DFT results

Q: What does AM05 give for ZnAgPt₂ (#123) (at 6 GPa)?
A: The lowest Γ-point phonon frequency excluding acoustic modes (imaginary reported as negative) is 80.45 cm⁻¹.

Q: What does v2-sregTM give for Cu₂CaSe₂ (#164)?
A: The me* is 0.13 m₀.

Q: What does r2SCAN give for Ni2PdPt (Cmmm)?
A: The D(EF) with spin-orbit interaction is 0.94 per eV per atom.

Q: What does optB86b-vdW give for CoZr₂Si₂ (#12)?
A: The N(E) within ~0.2 eV of EF is 0.720 states/eV per atom.

Task: estimate the HSE06+SOC result for Bi₈Te₉ (#166).
Answer: Seebeck coefficient S of the undoped material at 300 K 32 μV K⁻¹, Seebeck coefficient S of the undoped material at 600 K -12 μV K⁻¹ and Seebeck coefficient S of the undoped material at 900 K -40 μV K⁻¹

Q: What does r2SCAN give for IrCa₂Sr (#62)?
A: The bare plasma frequency ωpl is 2.35 eV, the square root of the mean-square Fermi velocity is 3.47 ×10⁵ m/s, the ρλ is 32.6 ×10⁻¹⁶ Ω m², the ωp,min is 1.88 eV, the largest principal plasma frequency is 2.72 eV and the product of resistivity and electron mean free path along the most favourable axis is 24.8 ×10⁻¹⁶ Ω m².

Task: estimate the r²SCAN+rVV10 result for sudovikovite (PtSe₂) (at 600 K).
Answer: phononic part of the thermal conductivity 18 W/(m·K), κ_lat without phonon-isotope scattering 18 W/(m·K), lattice thermal conductivity at a grain size of 100 nm 11 W/(m·K), phononic thermal diffusivity 9.1 mm²/s, constant-volume volumetric heat capacity ρc_v 1.93 MJ/(m³ K) and anharmonic phonon linewidth as a percentage of phonon frequency (weighted by heat capacity) 0.81

Task: estimate the r2SCAN result for Rh₂BaAs₂ (#15).
Answer: abs. cross section per particle volume (small sphere in water, 400–700 nm) 21 μm²/μm³ and abs. cross section per particle volume (small sphere in water, 700–1350 nm) 6.5 μm²/μm³

Task: estimate the r2SCAN result for neutral Ga on the In site (GaIn) (site 2 of 4) in Ga₂In₂P₃As (#160) (48-atom cell, from the pure elements).
Answer: ΔEf -0.44 eV

Q: What does r²SCAN+rVV10 give for AgBa₂N (#63)?
A: The Bader volume averaged over Ba sites is 28.1 Å^3, the Bader volume averaged over Ag sites is 34.8 Å^3 and the Bader volume averaged over N sites is 19.3 Å^3.

Q: What does r2SCAN give for ScMnSe₃ (#12)?
A: The me* is 0.99 m₀.

Task: estimate the r2SCAN result for InAgBa (#62).
Answer: 5d-projected local density of states at the Fermi level per eV per barium atom 0.34, 4d-projected local density of states at the Fermi level per eV per silver atom 0.026, 5s-projected local density of states at the Fermi level per eV per indium atom 0.032 and 5p-projected local density of states at the Fermi level per eV per indium atom 0.40

Q: What does r2SCAN give for ScHfB4 (P6/mmm)?
A: The bare plasma frequency ωpl is 5.51 eV, the square root of the mean-square Fermi velocity is 7.36 ×10⁵ m/s, the ρλ is 12.2 ×10⁻¹⁶ Ω m², the ωp,min is 5.48 eV, the largest principal plasma frequency is 5.52 eV and the product of resistivity and electron mean free path along the most favourable axis is 11.9 ×10⁻¹⁶ Ω m².

Q: What does r²SCAN+U+rVV10 give for K4AgCuSiF12 (P2/m)?
A: The highest magnetic moment on any atom is 0.80 μB and the spontaneous magnetization is 0.00 T.

Task: estimate the r2SCAN result for Ga₃AgAs₂Se₂ (#115).
Answer: band center ε_4s − E_VBM of occupied As states -11.25 eV, As 4p electron count per atom (filled states) 3.6, band center ε_4p − E_VBM of occupied As states -3.33 eV, Se 4p electron count per atom (filled states) 4.6 and band center ε_4p − E_VBM of occupied Se states -3.14 eV

Q: What does r²SCAN with HSE06 band edges give for a Cl substitutional on O (ClO) in Ti₃GeO₈ (#21) (site 8l at 0.25 0.46 0.75) (remark: further charges may be stable)?
A: The number of unpaired electrons in the +1 charge state is 0.00 and the number of unpaired electrons in the 0 charge state is 1.

Task: estimate the r2SCAN result for Ga₂AgCu₂ (#65).
Answer: Cu 3d electron count per atom (filled states) 9.7, copper 3d band centre (filled states only, Fermi level at zero) -3.63 eV, Ag 4d electron count per atom (filled states) 9.8, silver 4d band centre (filled states only, Fermi level at zero) -5.20 eV, Ga 4s electron count per atom (filled states) 1.3 and gallium 4s band centre (filled states only, Fermi level at zero) -6.59 eV

Task: estimate the PBEsol result for the neutral F vacancy (VF) in OsCdF₆ (#148) (32-atom cell, from the pure elements).
Answer: ΔEf 4.26 eV

Task: estimate the r²SCAN+U result for KMnF3 (Imma).
Answer: energy separation to the next valence band of the same spin 0.00 eV

Task: estimate the r2SCAN result for Be₂Tl₃KF₈ (#164).
Answer: ΔE_hull 14 meV per atom, cohesive energy of the solid 4.35 eV atom⁻¹, crystal density 5.92 g/cm³ and formation energy with SOC -2.754 eV atom⁻¹

Q: What does PET-OMat-S (machine-learned potential) give for ZrMnAuS₄ (#74)?
A: The bulk elastic modulus is 59 GPa.

Q: What does r2SCAN give for AlCr₂C (#166)?
A: The atomic volume is 11.9 Å³/atom.

Task: estimate the r²SCAN+rVV10 result for La3SbTe2 (P-3m1).
Answer: 5d-projected local density of states at the Fermi level per eV per lanthanum atom 0.75, 4f-projected local density of states at the Fermi level per eV per lanthanum atom 0.16, 5s-projected local density of states at the Fermi level per eV per antimony atom 0.002, 5p-projected local density of states at the Fermi level per eV per antimony atom 0.083, 5s-projected local density of states at the Fermi level per eV per tellurium atom 0.004 and 5p-projected local density of states at the Fermi level per eV per tellurium atom 0.065

Q: What does r2SCAN give for Ni₂La₂Ca (#127)?
A: The 3d-projected local density of states at the Fermi level per eV per calcium atom is 0.56, the 5d-projected local density of states at the Fermi level per eV per lanthanum atom is 1.17, the 4f-projected local density of states at the Fermi level per eV per lanthanum atom is 0.11 and the 3d-projected local density of states at the Fermi level per eV per nickel atom is 0.31.

Task: estimate the r2SCAN result for Sr3Ga2As4 (C2/c).
Answer: E_form -1.06 eV atom⁻¹

Q: What does r²SCAN+rVV10 give for Bi3InS6 (Cmc21)?
A: The phonon contribution to the Helmholtz free energy (T = 50 K) is 28 meV per atom, the phonon contribution to the Helmholtz free energy (T = 100 K) is 22 meV per atom, the phonon contribution to the Helmholtz free energy (T = 200 K) is -2 meV per atom, the phonon contribution to the Helmholtz free energy (T = 298 K) is -37 meV per atom, the phonon contribution to the Helmholtz free energy (T = 600 K) is -186 meV per atom and the phonon contribution to the Helmholtz free energy (T = 1000 K) is -443 meV per atom.

Q: What does r²SCAN+rVV10 shifted to the HSE06 gap give for C14H10BrNO2 (P-1)?
A: The refractive index in the long-wavelength limit is 1.83, the optical permittivity ε_opt is 3.35, the optical constant n at 589 nm is 1.88, the long-wavelength refractive-index anisotropy is 0.289, the double refraction for 589 nm light is 0.323 and the Abbe number Vd is 23.

Task: estimate the r2SCAN result for GaPdBa (#57).
Answer: Ga 4p electron count per atom (filled states) 2.5 and gallium 4p band centre (filled states only, Fermi level at zero) -2.49 eV

Task: estimate the r2SCAN result for CuRuYSi₂ (#119).
Answer: unscreened Drude plasma frequency ħω_p 3.77 eV, lowest principal unscreened plasma frequency 3.61 eV, lowest plasmon excitation energy 16.71 eV, −ε1/ε2 at 633 nm 0.13, absorptance averaged over the solar spectrum in the opaque limit 42 % and luminous transmittance of a 10 nm thick film 34 %

Task: estimate the SCAN0 result for AgI (#67).
Answer: theoretical min. direct gap 4.195 eV
In the lab, AgI (wurtzite, P63mc) shows a band gap of 2.8 eV (300 K).

Task: estimate the r2SCAN result for HgCdTeSe (#8).
Answer: crystal density 6.714 g/cm³, mean nearest-neighbour distance 2.710 Å, lattice parameter a 14.91 Å, b 4.511 Å, unit cell dimension c 7.765 Å and conventional-cell β 100.3 deg

Task: estimate the r2SCAN result for Al₄Ca₃Si₂ (#12).
Answer: color coordinate L* 73, a* 0.00, yellowness (b*) 2 and metric chroma C*ab 2